Calculated properties

Q: What does r2SCAN+rVV10 give for InGeF3 in P2_1?
A: The mean Bader basin volume V_Bader of In is 28.1 Å³, the mean Bader basin volume V_Bader of Ge is 17.2 Å³ and the mean Bader basin volume V_Bader of F is 14.8 Å³.

Task: estimate the DFT (r2SCAN) result for Li2Si2O5 in Pbcn.
Answer: mean Bader basin volume V_Bader of Li 3.1 Å³, mean Bader basin volume V_Bader of Si 2.8 Å³ and mean Bader basin volume V_Bader of O 17.5 Å³

Q: What does DFT (r2SCAN) give for Pr3Ni4Ge4 in Immm?
A: The mean Bader basin volume V_Bader of Pr is 20.4 Å³, the mean Bader basin volume V_Bader of Ni is 16.6 Å³ and the mean Bader basin volume V_Bader of Ge is 19.9 Å³.

Q: What does DFT (r2SCAN) give for Y2NS in R-3m?
A: The mean Bader basin volume V_Bader of Y is 14.2 Å³, the mean Bader basin volume V_Bader of N is 17.2 Å³ and the mean Bader basin volume V_Bader of S is 25.2 Å³.

Q: What does DFT (r2SCAN) give for V2MnS4 in C2/m?
A: The mean Bader basin volume V_Bader of Mn is 11.1 Å³, the mean Bader basin volume V_Bader of V is 9.5 Å³ and the mean Bader basin volume V_Bader of S is 22.8 Å³.

Task: estimate the DFT (r2SCAN) result for AuTi4SiN2 in P-6m2.
Answer: mean Bader basin volume V_Bader of Ti 9.3 Å³, mean Bader basin volume V_Bader of Au 22.9 Å³, mean Bader basin volume V_Bader of Si 20.0 Å³ and mean Bader basin volume V_Bader of N 11.3 Å³

Q: What does r2SCAN+rVV10 give for Ce2TlRb3Se6 in C2/m?
A: The mean Bader basin volume V_Bader of Rb is 29.0 Å³, the mean Bader basin volume V_Bader of Tl is 30.8 Å³, the mean Bader basin volume V_Bader of Ce is 20.1 Å³ and the mean Bader basin volume V_Bader of Se is 38.7 Å³.

Task: estimate the r2SCAN+rVV10 result for AgLaCaSe3 in Cmcm.
Answer: mean Bader basin volume V_Bader of Ag 20.7 Å³, mean Bader basin volume V_Bader of Ca 15.0 Å³, mean Bader basin volume V_Bader of La 21.4 Å³ and mean Bader basin volume V_Bader of Se 33.1 Å³

Q: What does DFT (r2SCAN) give for In3Ti9O2 in C2?
A: The mean Bader basin volume V_Bader of Ti is 13.1 Å³, the mean Bader basin volume V_Bader of In is 27.0 Å³ and the mean Bader basin volume V_Bader of O is 10.4 Å³.

Task: estimate the DFT (r2SCAN) result for HgZnAsO5H in Pnma.
Answer: mean Bader basin volume V_Bader of Hg 19.0 Å³, mean Bader basin volume V_Bader of Zn 8.6 Å³, mean Bader basin volume V_Bader of H 1.9 Å³, mean Bader basin volume V_Bader of As 7.8 Å³ and mean Bader basin volume V_Bader of O 13.5 Å³

Task: estimate the DFT (r2SCAN) result for Sc4MgPdCu2 in R-3m.
Answer: mean Bader basin volume V_Bader of Sc 12.6 Å³, mean Bader basin volume V_Bader of Mg 9.1 Å³, mean Bader basin volume V_Bader of Pd 28.9 Å³ and mean Bader basin volume V_Bader of Cu 30.0 Å³

Task: estimate the DFT (r2SCAN) result for Nb4BSe5 in C2/m.
Answer: mean Bader basin volume V_Bader of Nb 13.4 Å³, mean Bader basin volume V_Bader of B 12.7 Å³ and mean Bader basin volume V_Bader of Se 26.2 Å³

Task: estimate the DFT (r2SCAN) result for Sn5Ga2In5 in C2/m.
Answer: mean Bader basin volume V_Bader of In 25.0 Å³, mean Bader basin volume V_Bader of Ga 21.5 Å³ and mean Bader basin volume V_Bader of Sn 27.9 Å³

Q: What does r2SCAN+U+rVV10 give for MnAg3Br8 in C2/m?
A: The mean Bader basin volume V_Bader of Ag is 18.1 Å³, the mean Bader basin volume V_Bader of Mn is 12.2 Å³ and the mean Bader basin volume V_Bader of Br is 32.3 Å³.

Task: estimate the DFT (r2SCAN) result for Ga3Ag2Mg in Pmc2_1.
Answer: mean Bader basin volume V_Bader of Mg 6.4 Å³, mean Bader basin volume V_Bader of Ag 20.1 Å³ and mean Bader basin volume V_Bader of Ga 19.9 Å³

Q: What does r2SCAN+rVV10 give for Bi7Sm3 in Immm?
A: The mean Bader basin volume V_Bader of Sm is 20.8 Å³ and the mean Bader basin volume V_Bader of Bi is 35.4 Å³.

Q: What does r2SCAN+rVV10 give for Y5SiTe5 in C2/m?
A: The mean Bader basin volume V_Bader of Y is 16.6 Å³, the mean Bader basin volume V_Bader of Si is 37.3 Å³ and the mean Bader basin volume V_Bader of Te is 43.3 Å³.

Q: What does r2SCAN+rVV10 give for Ca6As2PI3 in C2/m?
A: The mean Bader basin volume V_Bader of Ca is 14.9 Å³, the mean Bader basin volume V_Bader of As is 42.7 Å³, the mean Bader basin volume V_Bader of P is 40.4 Å³ and the mean Bader basin volume V_Bader of I is 48.4 Å³.

Q: What does r2SCAN+rVV10 give for SrBaK2Cl6 in P2_1/c?
A: The mean Bader basin volume V_Bader of K is 22.4 Å³, the mean Bader basin volume V_Bader of Ba is 27.3 Å³, the mean Bader basin volume V_Bader of Sr is 18.6 Å³ and the mean Bader basin volume V_Bader of Cl is 39.0 Å³.

Q: What does r2SCAN+rVV10 give for VN3S2Cl2 in P-1?
A: The mean Bader basin volume V_Bader of V is 7.8 Å³, the mean Bader basin volume V_Bader of N is 14.7 Å³, the mean Bader basin volume V_Bader of S is 18.9 Å³ and the mean Bader basin volume V_Bader of Cl is 27.5 Å³.

Q: What does r2SCAN+rVV10 give for CsReO2F4 in P-421m?
A: The mean Bader basin volume V_Bader of Cs is 37.3 Å³, the mean Bader basin volume V_Bader of Re is 8.7 Å³, the mean Bader basin volume V_Bader of O is 18.6 Å³ and the mean Bader basin volume V_Bader of F is 16.1 Å³.

Task: estimate the DFT (r2SCAN) result for Zr2CaF11 in Ibam.
Answer: mean Bader basin volume V_Bader of Ca 11.5 Å³, mean Bader basin volume V_Bader of Zr 9.7 Å³ and mean Bader basin volume V_Bader of F 15.1 Å³

Task: estimate the r2SCAN+rVV10 result for Rb2Pb3Cl8 in C2/m.
Answer: mean Bader basin volume V_Bader of Rb 28.5 Å³, mean Bader basin volume V_Bader of Pb 24.5 Å³ and mean Bader basin volume V_Bader of Cl 36.0 Å³

Task: estimate the DFT (r2SCAN) result for RuIr2 in I4/mmm.
Answer: mean Bader basin volume V_Bader of Ru 12.6 Å³ and mean Bader basin volume V_Bader of Ir 14.6 Å³

Q: What does DFT (r2SCAN) give for AlZnEr in P6_3/mmc?
A: The mean Bader basin volume V_Bader of Er is 17.1 Å³, the mean Bader basin volume V_Bader of Zn is 24.3 Å³ and the mean Bader basin volume V_Bader of Al is 18.5 Å³.

Task: estimate the DFT (r2SCAN) result for GaMn3V4 in Pmmm.
Answer: mean Bader basin volume V_Bader of V 11.9 Å³, mean Bader basin volume V_Bader of Mn 15.1 Å³ and mean Bader basin volume V_Bader of Ga 17.1 Å³

Task: estimate the DFT (r2SCAN) result for La2AuGa10 in I4/mmm.
Answer: mean Bader basin volume V_Bader of La 23.4 Å³, mean Bader basin volume V_Bader of Au 23.1 Å³ and mean Bader basin volume V_Bader of Ga 19.0 Å³

Task: estimate the r2SCAN+rVV10 result for Sn2InKBr6 in C2/c.
Answer: mean Bader basin volume V_Bader of K 21.8 Å³, mean Bader basin volume V_Bader of In 30.5 Å³, mean Bader basin volume V_Bader of Sn 24.8 Å³ and mean Bader basin volume V_Bader of Br 37.7 Å³

Q: What does DFT (r2SCAN) give for FeDySi in P4/nmm?
A: The mean Bader basin volume V_Bader of Dy is 18.1 Å³, the mean Bader basin volume V_Bader of Fe is 13.3 Å³ and the mean Bader basin volume V_Bader of Si is 22.6 Å³.

Task: estimate the DFT (r2SCAN) result for Y4FeSn in P-1.
Answer: mean Bader basin volume V_Bader of Y 21.7 Å³, mean Bader basin volume V_Bader of Fe 30.5 Å³ and mean Bader basin volume V_Bader of Sn 47.6 Å³

Q: What does r2SCAN+U give for melilite-type CoSr2Ge2O7?
A: The mean Bader basin volume V_Bader of Sr is 17.5 Å³, the mean Bader basin volume V_Bader of Co is 11.3 Å³, the mean Bader basin volume V_Bader of Ge is 8.4 Å³ and the mean Bader basin volume V_Bader of O is 16.5 Å³.

Task: estimate the DFT (r2SCAN) result for Nb2GeB in P6_3/mmc.
Answer: mean Bader basin volume V_Bader of Nb 13.7 Å³, mean Bader basin volume V_Bader of Ge 19.8 Å³ and mean Bader basin volume V_Bader of B 12.4 Å³